Calculated properties

Q: What does DFT (r2SCAN) give for a (101̄0)-oriented surface of hexagonal Ag₃F₂ [P6₃/mmc]?
A: The adsorption energy of whole H2 in r2SCAN is -0.12 eV.